Calculated properties

Crystal, Space group, Theory, Remark, B/G, Longitudinal speed of sound [km/s], Transverse wave speed cT [km/s], Average acoustic velocity [km/s], ΘD [K], Amorphous limit of the lattice thermal conductivity [W/m-K]
MgCoSnF6, P312, r2SCAN+U, -, 3.01, 5.12, 2.46, 2.76, 342, 0.97
La2RhPtGe4, Amm2, r2SCAN, "metallic, and in good metals electrons carry most of the heat", 2.42, 4.39, 2.27, 2.54, 275, 0.65
Ni4AuZn5, P4/mmm, r2SCAN, "metallic, and in good metals electrons carry most of the heat", 3.18, 4.71, 2.22, 2.50, 321, 0.95
Sc3Cu2Ga2, Immm, r2SCAN, "metallic, and in good metals electrons carry most of the heat", 1.82, 5.44, 3.06, 3.41, 389, 0.95
Hf2TiNiIr2Al3, Amm2, r2SCAN, "metallic, and in good metals electrons carry most of the heat", 1.96, 5.27, 2.91, 3.24, 384, 0.98
ScFe2Si2, I4/mmm, r2SCAN, "metallic, and in good metals electrons carry most of the heat", 2.13, 6.64, 3.57, 3.99, 488, 1.3
Sr2RhIrGa4, Amm2, r2SCAN, "metallic, and in good metals electrons carry most of the heat", 2.10, 3.79, 2.04, 2.28, 245, 0.57
LiSrB3S6, Cc, r2SCAN, -, 2.35, 4.21, 2.19, 2.46, 264, 0.63